First-principles data

LDA gives VNiC (vanadium nickel carbide) [P-62m] a magnetic moment of 0.00 μB per formula unit. r2SCAN predicts that Fe5N (iron nitride) [Pmma] has a magnetic moment of 13.44 μB per formula unit. HSE12 predicts that Cr2FePt9 [P4/mmm] has a magnetic moment of 13.69 μB per formula unit. r2SCAN gives the Nb-In compound Nb3In [P4/mmm] a magnetic moment of 0.00 μB per formula unit. HSE06+D3 gives MgZn2S3 (magnesium zinc sulfide) [Cmc21] a magnetic moment of 0.00 μB per formula unit. r2SCAN gives ZnPdGaO4 (zinc palladium gallium oxide) [C2/m] a magnetic moment of 0.00 μB per formula unit. PBEsol gives RbY3HfZrO9 [P21/m] a magnetic moment of 0.00 μB per formula unit. r2SCAN predicts that the Ba-Rh-Zn compound BaRh2Zn [Pmmn] has a magnetic moment of 0.3 μB per formula unit. r²SCAN+D4 predicts that CdSe2O5 [C2/c] has a magnetic moment of 0.00 μB per formula unit. PBE+U gives Pt2MnO4 (platinum manganese oxide) [Fd-3m] (remark: another spin order may be lower) a magnetic moment of 3.69 μB per formula unit. r2SCAN predicts that Y7Ni2Te2 (yttrium nickel telluride) [Imm2] has a magnetic moment of 0.91 μB per formula unit. r2SCAN predicts that Tl2HgF6 (thallium mercury fluoride) [P4mm] has a magnetic moment of 0.00 μB per formula unit. r2SCAN gives monoclinic gadolinia [C2/m] (remark: the magnetic order is undecided) a magnetic moment of 0.00 μB per formula unit. r2SCAN gives Ca4Ti3O10 (calcium titanium oxide) [Pbca] a magnetic moment of 0.00 μB per formula unit. r2SCAN predicts that K2Cu(CO3)2 [Fdd2] has a magnetic moment of 1.00 μB per formula unit. GAM gives Co6Ag2FeNi [Amm2] (remark: another spin order may be lower) a magnetic moment of 13.83 μB per formula unit.